Simulation summary

| Formula | Space group | Case | Functional | Result |
|---|---|---|---|---|
| Hf-Zn compound HfZn2 | No. 189 | - | DFT-r2SCAN | unscreened plasma energy of free electrons 1.84 eV; least unscreened plasma energy over polarisations 1.43 eV; lowest plasmon 14.84 eV; sunlight absorbed by an opaque piece 42 %; daylight through a 10 nm film 19 %; width of hyperbolic range 0.00 eV |
| silver aluminum sulfide AgAl5S8 | No. 216 | - | DFT-r2SCAN | powder d 3.31 pm/V; largest d with pump and harmonic polarised alike 4.52 pm/V; refractive index 2.439; Miller ratio 0.027 pm/V |
| sarcopside-type Ni3(PO4)2 | P21/c | - | r2SCAN+U | rms displacement at 298 K (Ni, a) 0.073 Å; rms displacement at 298 K (Ni, b) 0.068 Å; rms displacement at 298 K (Ni, c) 0.069 Å; rms displacement at 298 K (P, a) 0.065 Å; rms displacement at 298 K (P, b) 0.058 Å; rms displacement at 298 K (P, c) 0.062 Å |
| C34H26F2N10O4Pd | No. 2 | - | r2SCAN+rVV10 | mean electron effective mass 10.00 m_e |
| CdSbS2Cl | Pnma | at 300 K | DFT-r2SCAN | median speed (heat carriers along the best direction) 1.5 km/s; median lifetime (heat carriers along the best direction) 2.8 ps |
| tantalum palladium selenide Ta2Pd3Se8 | No. 55 | (120)-oriented surface | r2SCAN+rVV10 | surface energy 0.4 J/m2 |
| Ag7O8(NO3) | No. 42 | - | DFT-HSE06 | calculated band gap 0.0 eV |
| WMo3P6As2 | No. 8 | - | DFT-PBEsol | bulk modulus 186 GPa |